Hf3MgB8 (space group P6/mmm, #191)
functional: r2SCAN
phonon-limited resistivity along the most conductive direction at 300 K: 7.23 μΩ·cm
resistivity anisotropy ρ_max/ρ_min: 1.02
ρ_ph(77 K) from Ziman's formula with r2SCAN: 0.51 μΩ·cm
temperature coefficient of resistivity (TCR) due to electron-phonon scattering at 300 K, calculated with r2SCAN: 0.534 % per K
Drude momentum relaxation time at T = 300 K calculated with r²SCAN: 40.2 fs
r2SCAN plasma frequency: 4.09 eV

Zr2PdTe4 (space group C2/m, #12)
functional: r2SCAN+rVV10
Zr quadrupolar coupling constant C_Q (absolute value): 14.6 MHz
max. NQR freq. (Zr): 4.37 MHz

PbHg3Te4 (space group Amm2)
functional: PET-OMat-S (machine-learned potential)
Hill shear modulus: 6.05 GPa
E_VRH: 16.96 GPa
isotropic Poisson ratio (VRH): 0.401
longitudinal wave speed c_L in a polycrystal: 2.315 km/s
S-wave velocity of the polycrystalline material: 0.939 km/s
θ_D from elastic constants: 92.64 K

monolayer GaSe on Au(110)
functional: r2SCAN+rVV10
unrelaxed work of separation W_sep: 0.596 J/m2
vertical distance between the monolayer and the surface: 2.60 angstrom
contact work function: 5.01 eV
vacuum level shift on adding the 2D layer: -0.863 eV

Ti2P (space group Pnma, #62)
functional: r2SCAN
G: 92.8 GPa
E-modulus: 234 GPa
Poisson's ratio σ: 0.26
mass density: 4.77 g/cm^3
modulus of hydrostatic compression: 162 GPa
Ranganathan–Ostoja-Starzewski anisotropy index: 0.40
experiment: Ti2P (phase not stated): density = 4.67 g/cm³ (X-ray)

AuPt7 (space group Fm-3m, #225)
functional: HSE06
formation energy per atom: 0.01 eV per atom

Fe5WTi6 (space group Immm, #71)
functional: r2SCAN
resistivity–mean free path product along the worst axis: 12.0 ×10⁻¹⁶ Ω m²
current spin polarization: -17 %

amorphous Zr0.8La0.2O1.9 on GaN
functional: r2SCAN with hybrid band edges
remark: a learned potential made the glass
valence band offset (barrier for holes from GaN into Zr0.8La0.2O1.9): 1.17 eV

HfNiF6 (space group R-3, #148), evaluated at temperature T = 300 K
functional: r2SCAN+U
phononic part of the thermal conductivity: 4.5 W m⁻¹ K⁻¹
phonon thermal conductivity of the isotopically pure crystal: 4.5 W m⁻¹ K⁻¹
lattice thermal conductivity at a crystallite size of 100 nm: 3.7 W m⁻¹ K⁻¹
lattice thermal diffusivity α_L: 1.8 mm²/s
volumetric heat capacity at constant volume: 2.46 MJ/(m³ K)
heat-capacity-weighted anharmonic linewidth (% of frequency): 3.3

La2O2Te (space group I4/mmm, #139), Zr(La) center, growth conditions most conducive to defect formation
functional: r2SCAN with HSE06 band edges
E_form (E_F at midgap): 0.33 eV

interface of Al0.1875Ga0.8125As0.875P0.125 with AlGaAs (12.5% Al) grown on GaAs(110)
functional: HSE06 + spin-orbit coupling
conduction band offset of Al0.125Ga0.875As with respect to Al0.1875Ga0.8125As0.875P0.125: -0.097 eV
valence band offset of Al0.1875Ga0.8125As0.875P0.125 with respect to Al0.125Ga0.875As: -0.077 eV
theoretical E_g(Al0.1875Ga0.8125As0.875P0.125): 1.615 eV
theoretical E_g(Al0.125Ga0.875As): 1.441 eV

TiGe2 (space group P6222, #180), one germanium and one titanium atom with their lattice sites swapped, charge: 0
functional: r2SCAN
energy required to interchange two atoms on nearby lattice sites: 3.11 eV

P63/mmc TaS2(0001) on Pm-3m ScF3(110)
functional: r2SCAN+rVV10
remark: this method failed a lab check: work of separation
work of separation: 0.132 J/m2

Zn2TeO5 (space group C2/c, #15), evaluated at temperature T = 300 K
functional: r2SCAN
50% thermal conductivity accumulation frequency at 100 nm grain size: 72 cm⁻¹
90% thermal conductivity accumulation frequency at 100 nm grain size: 316 cm⁻¹

NiAs-type CoSb
functional: r2SCAN
largest local moment: 0.72 μ_B
saturation magnetization: 0.00 T
magnitude of the spin polarisation P at the Fermi energy: 0.00 %
magnetic energy difference ΔE = E_other − E_FM (lowest-energy other order): -14 meV per magnetic atom

AuPS2 (space group Pm), at 600 K
functional: r2SCAN+rVV10
50% thermal conductivity accumulation frequency at 100 nm grain size: 106 cm⁻¹
90% thermal conductivity accumulation frequency at 100 nm grain size: 227 cm⁻¹

CrCaGe2O6 (space group P21/c, #14)
functional: r2SCAN+U
mean Bader basin volume V_Bader of Ca: 12.1 Å^3
mean Bader basin volume V_Bader of Cr: 10.2 Å^3
mean Bader basin volume V_Bader of Ge: 7.5 Å^3
mean Bader basin volume V_Bader of O: 13.9 Å^3

Zn0.75Mn0.25Se (space group F-43m, #216), statistically disordered mixed crystal
functional: r2SCAN
volume per atom: 23.3 Å3/atom

Li2NaSb (space group R3m, #160)
functional: PET-OMat-S (machine-learned potential)
B_0: 18 GPa

Ge2SiSe4 (space group P21/c, #14)
functional: r2SCAN+rVV10 and r2SCAN
electron polaron coupling constant α: 1.80
electron polaron binding energy E_p: 35 meV
conduction-band polaron mass: 0.99 m_0
Fröhlich electron-phonon coupling parameter for holes: 1.67
binding energy of the hole polaron: 33 meV
hole-polaron mass m_pol: 0.96 m_0

PdAgTe4 (space group C2/m, #12)
functional: r2SCAN+rVV10
remark: metallic, and in good metals electrons carry most of the heat
B/G ratio: 2.29
speed of sound (longitudinal): 3.18 km/s
shear-wave speed c_s: 1.67 km/s
average speed of sound: 1.87 km/s
T_D: 188 K
glass limit of κ_lat: 0.42 W m⁻¹ K⁻¹

cubic antiperovskite SnBa3N, 119Sn Mössbauer resonance
functional: r2SCAN+rVV10
Sn Mössbauer isomer shift with respect to CaSnO3 or SnO2: 1.98 mm/s
quadrupole splitting (QS) at the Sn site: 0.00 mm/s

TiGeO4 (space group I-4m2, #119)
functional: r2SCAN
B_0: 204 GPa

Ga5Mg6 (space group C2/m, #12)
functional: r2SCAN
reflectance at 450 nm: 80 %
reflectance at 550 nm: 79 %
reflectance at 633 nm: 77 %
reflectance at 650 nm: 77 %

Ca2N2F (space group C2/c)
functional: r2SCAN
lattice vibrational free energy at 50 K: 62 meV per atom
lattice vibrational free energy at 100 K: 60 meV per atom
lattice vibrational free energy at 200 K: 51 meV per atom
lattice vibrational free energy at 298 K: 33 meV per atom
lattice vibrational free energy at 600 K: -59 meV per atom
lattice vibrational free energy at 1000 K: -236 meV per atom

BaLiRb2Cl5 (space group Cmc21, #36)
functional: r2SCAN + spin-orbit coupling
spin splitting of the valence band: 0.00 meV
magnitude of the conduction-band spin splitting: 0.00 meV

Y2La2O (space group P4/mmm, #123), Gd(Y) center (14-fold site), on 1 of 12 sublattice sites
functional: SevenNet-l3i5 (machine-learned potential)
substitutional energy: 0.00 eV

ordered In0.25Al0.75P (space group Pmm2, #25), fixed InAl3As4 cell
functional: r2SCAN
theoretical energy gap: 1.98 eV

Ca2PdIn3 (space group P63/mmc)
functional: r2SCAN
remark: metallic, and in good metals electrons carry most of the heat
B/G ratio: 1.70
speed of sound (longitudinal): 4.16 km/s
shear-wave speed c_s: 2.39 km/s
average speed of sound: 2.66 km/s
T_D: 275 K
glass limit of κ_lat: 0.60 W m⁻¹ K⁻¹

Pb0.867Zn0.133Se (space group Fm-3m, #225), statistically disordered mixed crystal
functional: r2SCAN+rVV10
volume per atom: 28.2 Å3/atom

Al3PtSc2 (space group P63/mmc, #194)
functional: r2SCAN
real part of the dielectric function at 633 nm: 0.12
optical dielectric constant (imaginary part, 633 nm): 21

Mn2ThSi2 (space group I4/mmm, #139)
functional: r2SCAN + spin-orbit coupling
MAE per unit volume: 1.80 MJ/m³
MCA energy: 0.50 meV per magnetic atom